{"compound": "InS", "space_group": "#194", "method": "PET-OMAD-S+D3(BJ) (machine-learned potential)", "unit cell volume [Å³]": 197.6, "number of atoms in the cell": 8}
{"compound": "MnFeCoNi", "space_group": "#25", "method": "PET-OMat-S (machine-learned potential)", "cell volume [Å³]": 42.88, "number of atoms in the cell": 4}
{"compound": "MoO3", "space_group": "#63", "method": "LDA", "unit cell volume [Å³]": 189.3, "number of atoms in the cell": 16, "volume per atom [Å³]": 11.83}
{"compound": "Ca2PtInN", "space_group": "P4/mmm", "method": "r2SCAN", "conventional cell volume (5 atoms) [Å³]": 100.9}
{"compound": "ordered SrScIn0.5Ga0.5", "space_group": "#74", "method": "rev-vdW-DF2", "cell volume V [Å³]": 727.6, "number of atoms in the cell": 24}
{"compound": "Mg4Sb2BrCl", "space_group": "#10", "method": "PET-OMat-S (machine-learned potential)", "remark": "doubtful: the cells may differ in a second way, such as a distortion that only some of them made, so their differences needn't come from the stated change", "cell volume [Å³]": 257.9, "number of formula units Z": 1}
{"compound": "Zr3NbTa6Si8", "space_group": "P1", "method": "MACE-MPA-0 (machine-learned potential)", "unit cell volume (Z = 1) [Å³]": 298.2}
{"compound": "SrSn3Te4", "space_group": "Pm-3m", "method": "SevenNet-0 (machine-learned potential)", "unit-cell volume [Å³]": 282.0, "number of atoms in the cell": 8}